## InMgCa (I4/mmm)
DFT (r2SCAN) results
absorption cross section per unit volume of a small sphere in water from 400 to 700 nm: 25 μm²/μm³
absorption cross section per unit volume of a small sphere in water from 700 to 1350 nm: 6.0 μm²/μm³

## Au2Ca2Sr (P4/mbm)
DFT (r2SCAN) results
absorption cross section per unit volume of a small sphere in water from 400 to 700 nm: 47 μm²/μm³
absorption cross section per unit volume of a small sphere in water from 700 to 1350 nm: 5.1 μm²/μm³

## Ta2AgS4 (P-3m1)
r2SCAN+rVV10 results
absorption cross section per unit volume of a small sphere in water from 400 to 700 nm: 6.0 μm²/μm³
absorption cross section per unit volume of a small sphere in water from 700 to 1350 nm: 3.3 μm²/μm³

## Ga2Cu2HfY (P-6m2)
DFT (r2SCAN) results
absorption cross section per unit volume of a small sphere in water from 400 to 700 nm: 19 μm²/μm³
absorption cross section per unit volume of a small sphere in water from 700 to 1350 nm: 6.5 μm²/μm³

## CoWB (P2_1/m)
DFT (r2SCAN) results
absorption cross section per unit volume of a small sphere in water from 400 to 700 nm: 9.8 μm²/μm³
absorption cross section per unit volume of a small sphere in water from 700 to 1350 nm: 3.0 μm²/μm³

## Rh7Y3Ge4 (C2/m)
DFT (r2SCAN) results
absorption cross section per unit volume of a small sphere in water from 400 to 700 nm: 15 μm²/μm³
absorption cross section per unit volume of a small sphere in water from 700 to 1350 nm: 4.6 μm²/μm³

## CaIn5Bi2 (Pbam)
r2SCAN+rVV10 results
absorption cross section per unit volume of a small sphere in water from 400 to 700 nm: 9.0 μm²/μm³
absorption cross section per unit volume of a small sphere in water from 700 to 1350 nm: 2.3 μm²/μm³

## Co4RhS8 (C2/m)
DFT (r2SCAN) results
absorption cross section per unit volume of a small sphere in water from 400 to 700 nm: 15 μm²/μm³
absorption cross section per unit volume of a small sphere in water from 700 to 1350 nm: 5.4 μm²/μm³

## GaPd2Mg3 (P4/mmm)
DFT (r2SCAN) results
absorption cross section per unit volume of a small sphere in water from 400 to 700 nm: 19 μm²/μm³
absorption cross section per unit volume of a small sphere in water from 700 to 1350 nm: 2.7 μm²/μm³

## Pd5Lu3 (Cmcm)
DFT (r2SCAN) results
absorption cross section per unit volume of a small sphere in water from 400 to 700 nm: 19 μm²/μm³
absorption cross section per unit volume of a small sphere in water from 700 to 1350 nm: 6.0 μm²/μm³

## AuRuY2C (P4/mmm)
DFT (r2SCAN) results
absorption cross section per unit volume of a small sphere in water from 400 to 700 nm: 20 μm²/μm³
absorption cross section per unit volume of a small sphere in water from 700 to 1350 nm: 7.9 μm²/μm³

## Au6Pd5 (Cmmm)
DFT (r2SCAN) results
absorption cross section per unit volume of a small sphere in water from 400 to 700 nm: 20 μm²/μm³
absorption cross section per unit volume of a small sphere in water from 700 to 1350 nm: 5.2 μm²/μm³

## LaSrSe2 (R-3m)
r2SCAN+rVV10 results
absorption cross section per unit volume of a small sphere in water from 400 to 700 nm: 11 μm²/μm³
absorption cross section per unit volume of a small sphere in water from 700 to 1350 nm: 27 μm²/μm³

## CuLaON (P4/nmm)
DFT (r2SCAN) results
absorption cross section per unit volume of a small sphere in water from 400 to 700 nm: 8.9 μm²/μm³
absorption cross section per unit volume of a small sphere in water from 700 to 1350 nm: 5.5 μm²/μm³

## Nb5Ge2Sb (I4/mcm)
DFT (r2SCAN) results
absorption cross section per unit volume of a small sphere in water from 400 to 700 nm: 15 μm²/μm³
absorption cross section per unit volume of a small sphere in water from 700 to 1350 nm: 5.9 μm²/μm³

## Sn4Au3RhLa2 (P-4m2)
DFT (r2SCAN) results
absorption cross section per unit volume of a small sphere in water from 400 to 700 nm: 18 μm²/μm³
absorption cross section per unit volume of a small sphere in water from 700 to 1350 nm: 6.1 μm²/μm³

## PtYb (Pnma)
DFT (r2SCAN) results
absorption cross section per unit volume of a small sphere in water from 400 to 700 nm: 16 μm²/μm³
absorption cross section per unit volume of a small sphere in water from 700 to 1350 nm: 6.0 μm²/μm³

## HgPd2Ca2 (Immm)
DFT (r2SCAN) results
absorption cross section per unit volume of a small sphere in water from 400 to 700 nm: 28 μm²/μm³
absorption cross section per unit volume of a small sphere in water from 700 to 1350 nm: 8.7 μm²/μm³

## SnTe3 (Cmcm)
r2SCAN+rVV10 results
absorption cross section per unit volume of a small sphere in water from 400 to 700 nm: 11 μm²/μm³
absorption cross section per unit volume of a small sphere in water from 700 to 1350 nm: 4.4 μm²/μm³

## Pd2CaGe (Pnma)
DFT (r2SCAN) results
absorption cross section per unit volume of a small sphere in water from 400 to 700 nm: 19 μm²/μm³
absorption cross section per unit volume of a small sphere in water from 700 to 1350 nm: 7.6 μm²/μm³

## PdLaGe2 (Immm)
DFT (r2SCAN) results
absorption cross section per unit volume of a small sphere in water from 400 to 700 nm: 15 μm²/μm³
absorption cross section per unit volume of a small sphere in water from 700 to 1350 nm: 5.9 μm²/μm³

## Ca3Cu6Zn2 (Im-3m)
DFT (r2SCAN) results
absorption cross section per unit volume of a small sphere in water from 400 to 700 nm: 29 μm²/μm³
absorption cross section per unit volume of a small sphere in water from 700 to 1350 nm: 4.1 μm²/μm³

## Hf2C (Pnma)
DFT (r2SCAN) results
absorption cross section per unit volume of a small sphere in water from 400 to 700 nm: 17 μm²/μm³
absorption cross section per unit volume of a small sphere in water from 700 to 1350 nm: 8.3 μm²/μm³

## LaB6 (Pm-3m)
DFT (r2SCAN) results
absorption cross section per unit volume of a small sphere in water from 400 to 700 nm: 10 μm²/μm³
absorption cross section per unit volume of a small sphere in water from 700 to 1350 nm: 26 μm²/μm³

## V2NiSi (P4/mmm)
DFT (r2SCAN) results
absorption cross section per unit volume of a small sphere in water from 400 to 700 nm: 14 μm²/μm³
absorption cross section per unit volume of a small sphere in water from 700 to 1350 nm: 4.2 μm²/μm³

## InAgAu2 (I-4m2)
DFT (r2SCAN) results
absorption cross section per unit volume of a small sphere in water from 400 to 700 nm: 18 μm²/μm³
absorption cross section per unit volume of a small sphere in water from 700 to 1350 nm: 2.0 μm²/μm³

## In3Rh4La2 (Cmce)
DFT (r2SCAN) results
absorption cross section per unit volume of a small sphere in water from 400 to 700 nm: 16 μm²/μm³
absorption cross section per unit volume of a small sphere in water from 700 to 1350 nm: 5.3 μm²/μm³

## Pt3BaGeSi (Cmcm)
DFT (r2SCAN) results
absorption cross section per unit volume of a small sphere in water from 400 to 700 nm: 16 μm²/μm³
absorption cross section per unit volume of a small sphere in water from 700 to 1350 nm: 8.9 μm²/μm³

## CaLa2Au (Cmcm)
DFT (r2SCAN) results
absorption cross section per unit volume of a small sphere in water from 400 to 700 nm: 27 μm²/μm³
absorption cross section per unit volume of a small sphere in water from 700 to 1350 nm: 5.0 μm²/μm³

## Nb2TaGa2S6 (R32)
r2SCAN+rVV10 results
absorption cross section per unit volume of a small sphere in water from 400 to 700 nm: 7.4 μm²/μm³
absorption cross section per unit volume of a small sphere in water from 700 to 1350 nm: 1.3 μm²/μm³

## Sc2CBi (P63/mmc)
DFT (r2SCAN) results
absorption cross section per unit volume of a small sphere in water from 400 to 700 nm: 17 μm²/μm³
absorption cross section per unit volume of a small sphere in water from 700 to 1350 nm: 4.7 μm²/μm³

## PdNiSe3 (P2_1/m)
DFT (r2SCAN) results
absorption cross section per unit volume of a small sphere in water from 400 to 700 nm: 20 μm²/μm³
absorption cross section per unit volume of a small sphere in water from 700 to 1350 nm: 5.7 μm²/μm³